At the r2SCAN level, TaNb4Cu4Si4 (I4/m) shows a R at λ = 450 nm of 47 %, a R at λ = 550 nm of 50 %, a R at λ = 633 nm of 52 % and a R at λ = 650 nm of 52 %.
At the r2SCAN level, SrCu6Zn6 (Immm) shows a L* of 89, an a* of 1, a colour coordinate b* of 6 and a metric chroma C*$_{ab}$ of 6.
At the LAK level, $\mathrm{Pb_{Ga}}$ (site 3 of 4) in Ga$_4$Al$_4$NP$_7$ (P1, no. 1) (1 in 8) (remark: doubtful: the moment doesn't fit the electron count, so bands are partly filled on this k-mesh) shows a total spin moment per cell of 0.778 μB and a largest single-site spin moment (m$_{max}$) of 0.166 μB.
According to r2SCAN, intermetallic V$_4$Cr$_3$Ru (Pmmm, no. 47) has an enthalpy of formation of -0.1 eV atom⁻¹.
According to r²SCAN+SOC, holes in spinel ZnGa2O4 (Fd-3m) has a Seebeck coefficient at 900 K and a carrier concentration of 1e+18 cm⁻³ of 898 μV/K, a Seebeck coefficient at 900 K and a carrier concentration of 1e+19 cm⁻³ of 700 μV/K, a Seebeck coefficient at 900 K and a carrier concentration of 1e+20 cm⁻³ of 502 μV/K and a Seebeck coefficient at 900 K and a carrier concentration of 1e+21 cm⁻³ of 304 μV/K.
According to r²SCAN+rVV10 with HSE06 band edges, F on S's site in MgCd4S5 (R3m) (site 3a at 0 0 0.35, in the growth that favours it most) has a formation energy (charge +1, Fermi level at VBM) of 0.15 eV, a formation energy (charge 0, Fermi level at VBM) of 2.38 eV and a formation energy (charge -1, Fermi level at VBM) of 4.38 eV.
At the r2SCAN level, intermetallic Ta$_4$Mo$_3$Pt (Pmmm, no. 47) shows an electronic DOS at the Fermi energy of 0.50 per eV per atom.
At the HSE06 level, intermetallic NbTaAl$_2$ (Cmmm, no. 65) shows a calculated E$_g$ of 0.0 eV.
At the GAM level, intermetallic Sr$_2$MgAl$_3$ (Cm, no. 8) shows a density of states within about 0.2 eV of the Fermi energy of 0.511 states/eV per atom.
At the r2SCAN level, the silver ruthenium oxide AgRu$_3$O$_{12}$ (R3c, no. 161) shows a magnetic moment of 0.1 μ_B/atom.
At the r2SCAN level, intermetallic Co$_3$Ir (Pm$\bar{3}$m, no. 221) shows an interband ε$_2$ at 0.5 eV of 54, an interband ε$_2$ at 0.75 eV of 31, an interband ε$_2$ at 1 eV of 29, an interband ε$_2$ at 1.25 eV of 37, an interband ε$_2$ at 1.5 eV of 38 and an interband ε$_2$ at 2 eV of 28.
At the r2SCAN level, HfCo4Ni (F-43m) shows a Hf 5d partial density of states at the Fermi level per eV per Hf atom of 0.59, a Co 3d partial density of states at the Fermi level per eV per Co atom of 1.12 and a Ni 3d partial density of states at the Fermi level per eV per Ni atom of 1.23.
According to HSE06, C$_{20}$H$_{12}$CuN$_2$O$_4$ (C2/c, no. 15) has a maximum magnitude of the atomic-sphere moment μ(Cu) of 0.72 μB.
According to r2SCAN, the copper cadmium aluminum sulfide CuCdAlS$_3$ (Cm, no. 8) (at 600 K) has a κ$_L$ of 2.5 W/m·K, a lattice thermal conductivity κ$_l$ in the absence of isotopic disorder of 2.5 W/m·K, a polycrystalline lattice thermal conductivity (100 nm grain size) of 1.5 W/m·K, a lattice thermal diffusivity (D$_{lat}$) of 1.3 mm²/s, an isochoric heat capacity per unit volume of 1.96 MJ/(m³ K) and an anharmonic phonon linewidth as a percentage of phonon frequency (weighted by heat capacity) of 7.1.
According to r2SCAN, the strontium copper phosphide SrCu$_6$P$_2$ (P4/mmm, no. 123) has an electronic DOS at the Fermi energy of 0.25 per eV per atom.
According to r²SCAN with HSE06 band edges, diamond(001) contacted by Sr$_5$Si$_3$ (remark: this method failed its lab check) has an n-SBH of 4.04 eV and a p-SBH of 1.25 eV.
According to rVV10, Zr3S4Te2 (P3m1) has a C$_{33}$ of 41.77 GPa, a C$_{44}$ of 9.68 GPa and a ν (Hill average) of 0.254.
At the r2SCAN level, corundum-type diindium trioxide (-3% uniaxial strain along [1-100]) (remark: doubtful) shows a hole effective mass (harmonic mean over directions) of 1.441 m_0.
According to r2SCAN, double perovskite Ca$_3$ReO$_6$ has a Néel temperature of 38 K, a mean-field ordering temperature of 60 K, a Weiss temperature θ$_W$ of 55 K, a bandwidth of the spin-wave dispersion of 49 meV, a spin-wave velocity along the fastest direction of 4.9 km/s and a minimum spin-wave velocity of 0.94 km/s.
At the r²SCAN+U level, the strontium manganese oxide Sr$_2$Mn$_2$O$_5$ (Pbam, no. 55) shows an average Bader volume per Sr atom of 15.4 Å³, an average Bader volume per Mn atom of 9.3 Å³ and an average Bader volume per O atom of 12.8 Å³.
At the r2SCAN level, Sr2WN3 (P-1) shows a W 5d orbital occupancy per atom of 3.9, a normalized first moment of the occupied W 5d projected density of states about the VBM of -4.05 eV, a N 2p orbital occupancy per atom of 4.3 and a normalized first moment of the occupied N 2p projected density of states about the VBM of -3.39 eV.
At the r2SCAN level, Y$_2$NS (R3m, no. 160) shows an interband ε$_2$ at 0.5 eV of 0.00, an interband ε$_2$ at 0.75 eV of 0.00, an interband ε$_2$ at 1 eV of 0.02, an interband ε$_2$ at 1.25 eV of 3.5, an interband ε$_2$ at 1.5 eV of 8.1 and an interband ε$_2$ at 2 eV of 6.9.
At the r2SCAN level, CdGaON (Pca2$_1$, no. 29) shows an O 2p orbital occupancy per atom of 5.2, a normalized first moment of the occupied O 2p projected density of states about the VBM of -2.80 eV, a N 2p orbital occupancy per atom of 4.4 and a normalized first moment of the occupied N 2p projected density of states about the VBM of -2.18 eV.
According to r²SCAN+rVV10, melt-quenched amorphous lanthanum aluminum strontium oxynitride (Al/(La+Al+Sr) = 0.29, Sr/(La+Al+Sr) = 0.18, N/(N+O) = 0.16) (remark: a learned potential made the glass) has a minimum thermal conductivity κ$_{min}$ at 300 K from the Cahill model of 0.75 W/m·K, a Cahill-Pohl minimum thermal conductivity at high temperature of 0.82 W/m·K, a compressional wave velocity of 4.75 km/s and a v$_T$ of 2.36 km/s.
According to r²SCAN+U, the thallium aluminum vanadium fluoride TlAlVF$_6$ (Imma, no. 74) has a density of states effective mass for electrons of 4.0 m_0, a CB effective density of states at 300 K of 2e+20 cm^-3, a spacing of the two lowest conduction bands in the spin channel of the CBM of 0.23 eV, a hole DOS mass m$_{dh}$ of 39 m_0, a hole effective density of states (Nv) at 300 K of 6.1e+21 cm^-3 and a valence-band separation E$_{v1}$ − E$_{v2}$ within the VBM spin channel of 0.03 eV.
According to r²SCAN+rVV10, Sr3AlSb3 (Pnma) has a mean atomic volume of 33 Å3/atom.
At the r²SCAN's bands fitted to HSE06's (with spin-orbit coupling) level, CaMg4SnBi2 (R-3m) (temperature: 900, bands: hse06, carriers: electrons, doping: 19) shows a band gap used in the calculation (HSE06 with spin-orbit coupling) of 0.36 eV.
At the r2SCAN level, AgAu2 (Pnma) shows an enthalpy of formation of -0.1 eV atom⁻¹.
At the r²SCAN+SOC level, Sr4Au3Sb (I4/mmm) (+1% biaxial strain in the (001) plane) shows a mean atomic volume of 29 Å3/atom.
According to r2SCAN, Y2PaRu2 (C2/c) has a mean atomic volume of 23 Å3/atom.
At the r2SCAN level, WNi6Rh (I4/mmm) shows a resistivity–mean free path product along the worst axis of 12.1 ×10⁻¹⁶ Ω m² and a current spin polarization of 24 %.
According to r2SCAN, intermetallic HfZr$_3$Cu$_2$ (P4/mmm, no. 123) has a magnetic moment of 0.2 μ_B/atom.